First-principles data

- InP(100)/PtAs2(100) heterojunction: r²SCAN+rVV10 with HSE06 band edges conduction band lineup (InP measured from PtAs2) 0.182 eV
- LaAsTe(101)/cubic GeTe(100) heterojunction: r²SCAN+rVV10 with HSE06 band edges conduction band lineup (LaAsTe measured from GeTe) 0.10 eV